With r2SCAN with HSE06 band edges, we obtain for substitutional O on the P site in SnZnAsP (space group I2$_1$2$_1$2$_1$) (growth conditions giving the lowest defect formation energy) a formation energy (charge +1, Fermi level at VBM) of 1.45 eV, a formation energy (charge 0, Fermi level at VBM) of 2.30 eV, a formation energy (charge -1, Fermi level at VBM) of 2.78 eV, a formation energy (charge -2, Fermi level at VBM) of 4.27 eV and a formation energy (charge -3, Fermi level at VBM) of 5.92 eV. With r2SCAN with HSE06 band edges, we obtain for substitutional Na on the Ca site in anhydrite (anhydrous calcium sulfate) (growth conditions giving the lowest defect formation energy) (remark: further charges may be stable) a formation energy (charge 0, Fermi level at VBM) of 1.09 eV and a formation energy (charge -1, Fermi level at VBM) of 2.80 eV. Calculations on substitutional Nd on the Mg site in Mg$_2$TeSe (space group I-42d) (growth conditions giving the lowest defect formation energy) with r2SCAN+rVV10 with HSE06 band edges (remark: further charges may be stable) yield a formation energy (charge +1, Fermi level at VBM) of -0.85 eV, a formation energy (charge 0, Fermi level at VBM) of 1.62 eV and a formation energy (charge -1, Fermi level at VBM) of 5.47 eV. With r2SCAN+rVV10 with HSE06 band edges, we obtain for Te vacancy in Mg2CdTe3 (space group Cc) (site 4a at 0.37 0.09 0.12, in the growth that favours it most) (remark: further charges may be stable) a formation energy (charge +2, Fermi level at VBM) of -0.16 eV, a formation energy (charge +1, Fermi level at VBM) of 1.47 eV, a formation energy (charge 0, Fermi level at VBM) of 2.19 eV, a formation energy (charge -1, Fermi level at VBM) of 4.47 eV and a formation energy (charge -2, Fermi level at VBM) of 6.75 eV. With r2SCAN with HSE06 band edges, we obtain for Mg vacancy in SrMg3SiN4 (space group I41/a) (site 16f at 0.02 0.41 0.56, in the growth that favours it most) a formation energy (charge +4, Fermi level at VBM) of 1.44 eV, a formation energy (charge +3, Fermi level at VBM) of 2.07 eV, a formation energy (charge +2, Fermi level at VBM) of 2.76 eV, a formation energy (charge -1, Fermi level at VBM) of 5.11 eV and a formation energy (charge -2, Fermi level at VBM) of 6.34 eV. Calculations on a Ga vacancy defect in gallium monosulfide (space group R-3m) (growth conditions giving the lowest defect formation energy) with r2SCAN+rVV10 with HSE06 band edges (remark: further charges may be stable) yield a formation energy (charge +1, Fermi level at VBM) of 3.21 eV, a formation energy (charge 0, Fermi level at VBM) of 2.49 eV, a formation energy (charge -1, Fermi level at VBM) of 2.59 eV, a formation energy (charge -2, Fermi level at VBM) of 4.70 eV and a formation energy (charge -3, Fermi level at VBM) of 6.72 eV. With r2SCAN with HSE06 band edges, we obtain for interstitial Ti in dolomite-type BaTi(BO3)2 (space group R-3) (in the growth that favours it most) (remark: further charges may be stable; The perfect crystal gains by a distortion that a defect or a carrier set off in another calculation, so it is probably unstable at 0 K, and these numbers are for the undistorted form) a formation energy (charge +4, Fermi level at VBM) of -9.46 eV and a formation energy (charge +3, Fermi level at VBM) of -6.94 eV. Calculations on a Sn antisite on the Ge site in SnGeO$_4$ (space group Cmmm) (growth conditions giving the lowest defect formation energy) with r2SCAN with HSE06 band edges yield a formation energy (charge 0, Fermi level at VBM) of 0.04 eV. With r2SCAN with HSE06 band edges, we obtain for F on S's site in Zn3SeS2 (space group Cc) (site 4a at 0.39 0.25 0.63, in the growth that favours it most) a formation energy (charge +1, Fermi level at VBM) of -0.47 eV and a formation energy (charge -1, Fermi level at VBM) of 4.08 eV. With r2SCAN with HSE06 band edges, we obtain for Li vacancy in K2LiAlH6 (space group R-3m) (in equilibrium with the phases into which the crystal would decompose) (remark: further charges may be stable) a formation energy (charge +1, Fermi level at VBM) of 0.01 eV and a formation energy (charge -1, Fermi level at VBM) of 3.20 eV. With r2SCAN with HSE06 band edges, we obtain for N on O's site in AgCu3O2 (space group R-3m) (in the growth that favours it most) (remark: further charges may be stable) a formation energy (charge -1, Fermi level at VBM) of 3.36 eV. With r2SCAN+rVV10 with HSE06 band edges, we obtain for interstitial Sr in Sr$_4$SeS$_3$ (space group C2/m) (growth conditions giving the lowest defect formation energy) (remark: further charges may be stable) a formation energy (charge +2, Fermi level at VBM) of -1.22 eV and a formation energy (charge +1, Fermi level at VBM) of 1.94 eV. With r2SCAN with HSE06 band edges, we obtain for substitutional Li on the Ca site in InCaF$_5$ (space group C2/c) (growth conditions giving the lowest defect formation energy) (remark: further charges may be stable) a formation energy (charge +1, Fermi level at VBM) of 1.41 eV, a formation energy (charge 0, Fermi level at VBM) of 0.88 eV and a formation energy (charge -1, Fermi level at VBM) of 3.88 eV. With r2SCAN with HSE06 band edges, we obtain for substitutional La on the Ca site in CaTe$_2$O$_5$ (space group P2$_1$/c) (growth conditions giving the lowest defect formation energy) a formation energy (charge +1, Fermi level at VBM) of -2.31 eV, a formation energy (charge 0, Fermi level at VBM) of 1.17 eV and a formation energy (charge -1, Fermi level at VBM) of 4.91 eV. Calculations on interstitial H in CaCu2O4 (space group I41/a) (in equilibrium with the phases into which the crystal would decompose) with r2SCAN with HSE06 band edges yield a formation energy (charge +1, Fermi level at VBM) of -0.72 eV and a formation energy (charge 0, Fermi level at VBM) of 1.33 eV. Calculations on a S vacancy defect in stannic sulfide (space group R-3m) (6c site (0, 0, 0.14), most favorable growth conditions for this defect) with r2SCAN+rVV10 with HSE06 band edges (remark: further charges may be stable) yield a formation energy (charge +2, Fermi level at VBM) of -1.08 eV, a formation energy (charge +1, Fermi level at VBM) of 0.23 eV and a formation energy (charge 0, Fermi level at VBM) of 1.62 eV. Calculations on substitutional W on the Ta site in Pt$_3$Ta$_2$Se$_8$ (space group Pbam) (growth conditions giving the lowest defect formation energy) with r2SCAN with HSE06 band edges (remark: further charges may be stable) yield a formation energy (charge +1, Fermi level at VBM) of -0.05 eV and a formation energy (charge -1, Fermi level at VBM) of 2.36 eV. Calculations on As on S's site in Ba2P2S6 (space group P21/c) (site 4e at 0.31 0.53 0.25, in the growth that favours it most) with r2SCAN+rVV10 with HSE06 band edges yield a formation energy (charge +3, Fermi level at VBM) of -0.29 eV, a formation energy (charge +2, Fermi level at VBM) of -0.05 eV, a formation energy (charge +1, Fermi level at VBM) of 0.34 eV, a formation energy (charge 0, Fermi level at VBM) of 1.38 eV and a formation energy (charge -1, Fermi level at VBM) of 3.32 eV. With r2SCAN with HSE06 band edges, we obtain for substitutional Zr on the Y site in InY$_3$O$_6$ (space group R-3) (growth conditions giving the lowest defect formation energy) a formation energy (charge +1, Fermi level at VBM) of -2.76 eV and a formation energy (charge -1, Fermi level at VBM) of 6.45 eV. Calculations on an In vacancy defect in stannite-type InZn$_2$CuS$_4$ (growth conditions giving the lowest defect formation energy) with r2SCAN with HSE06 band edges yield a formation energy (charge +3, Fermi level at VBM) of 2.69 eV, a formation energy (charge +2, Fermi level at VBM) of 2.30 eV, a formation energy (charge 0, Fermi level at VBM) of 2.61 eV, a formation energy (charge -1, Fermi level at VBM) of 2.93 eV, a formation energy (charge -2, Fermi level at VBM) of 4.19 eV and a formation energy (charge -3, Fermi level at VBM) of 5.93 eV. With r2SCAN with HSE06 band edges, we obtain for substitutional Ni on the Ga site in GaBi$_{25}$O$_{39}$ (space group P1) (growth conditions giving the lowest defect formation energy) a formation energy (charge 0, Fermi level at VBM) of 0.94 eV, a formation energy (charge -1, Fermi level at VBM) of 2.86 eV and a formation energy (charge -2, Fermi level at VBM) of 6.21 eV. With r2SCAN with HSE06 band edges, we obtain for F on S's site in CuInSeS (space group Cc) (in the growth that favours it most) a formation energy (charge +1, Fermi level at VBM) of 0.48 eV, a formation energy (charge 0, Fermi level at VBM) of 1.47 eV and a formation energy (charge -1, Fermi level at VBM) of 2.61 eV. With r2SCAN with HSE06 band edges, we obtain for interstitial Mo in Mo$_3$Mg$_2$O$_8$ (space group P6$_3$mc) (growth conditions giving the lowest defect formation energy) a formation energy (charge +1, Fermi level at VBM) of 0.84 eV. Calculations on a S antisite on the Se site in CdCu$_2$SiSe$_2$S$_2$ (space group C2) (growth conditions giving the lowest defect formation energy) with r2SCAN with HSE06 band edges yield a formation energy (charge 0, Fermi level at VBM) of 0.06 eV. With r2SCAN with HSE06 band edges, we obtain for a Sr antisite on the Dy site in NbDySr$_2$O$_6$ (space group P2$_1$/c) (growth conditions giving the lowest defect formation energy) a formation energy (charge +1, Fermi level at VBM) of 1.14 eV, a formation energy (charge 0, Fermi level at VBM) of 1.68 eV and a formation energy (charge -1, Fermi level at VBM) of 2.69 eV. Calculations on a C vacancy defect in C$_4$H$_6$N$_8$S$_2$ (space group P2$_1$/c) (4e (0.4, 0.07, 0.14), μ$_i$ from equilibrium with the host's decomposition phases) with r2SCAN+rVV10 with HSE06 band edges yield a formation energy (charge +1, Fermi level at VBM) of 1.63 eV, a formation energy (charge 0, Fermi level at VBM) of 0.67 eV, a formation energy (charge -1, Fermi level at VBM) of 4.24 eV and a formation energy (charge -2, Fermi level at VBM) of 8.24 eV. Calculations on substitutional C on the N site in β-tricalcium dinitride (growth conditions giving the lowest defect formation energy) with r2SCAN with HSE06 band edges yield a formation energy (charge +1, Fermi level at VBM) of 2.51 eV, a formation energy (charge 0, Fermi level at VBM) of 3.62 eV and a formation energy (charge -1, Fermi level at VBM) of 5.10 eV. Calculations on F vacancy in elpasolite Cs2NaScF6 (space group Fm-3m) (in the growth that favours it most) with r2SCAN with HSE06 band edges yield a formation energy (charge +1, Fermi level at VBM) of -5.97 eV, a formation energy (charge 0, Fermi level at VBM) of 0.83 eV and a formation energy (charge -1, Fermi level at VBM) of 9.57 eV. With r2SCAN+rVV10 with HSE06 band edges, we obtain for interstitial Se in ScYSe$_3$ (space group C2/m) (growth conditions giving the lowest defect formation energy) (remark: further charges may be stable) a formation energy (charge 0, Fermi level at VBM) of 1.46 eV. With r2SCAN+rVV10 with HSE06 band edges, we obtain for Ge on W's site in 2H-WS2 (space group P63/mmc) (in the growth that favours it most) a formation energy (charge +2, Fermi level at VBM) of 4.61 eV, a formation energy (charge +1, Fermi level at VBM) of 4.00 eV, a formation energy (charge 0, Fermi level at VBM) of 3.86 eV, a formation energy (charge -1, Fermi level at VBM) of 4.20 eV and a formation energy (charge -2, Fermi level at VBM) of 5.12 eV. Calculations on Li on Cd's site in Cu2CdSnSe3S (space group Cm) (in the growth that favours it most) with r2SCAN with HSE06 band edges yield a formation energy (charge 0, Fermi level at VBM) of 0.64 eV and a formation energy (charge -1, Fermi level at VBM) of 0.68 eV. Calculations on interstitial Se in NbCu$_2$AgSe$_4$ (space group P-42m) (growth conditions giving the lowest defect formation energy) with r2SCAN+rVV10 with HSE06 band edges yield a formation energy (charge +2, Fermi level at VBM) of 1.68 eV, a formation energy (charge +1, Fermi level at VBM) of 1.22 eV, a formation energy (charge 0, Fermi level at VBM) of 1.58 eV, a formation energy (charge -1, Fermi level at VBM) of 3.54 eV and a formation energy (charge -2, Fermi level at VBM) of 6.10 eV.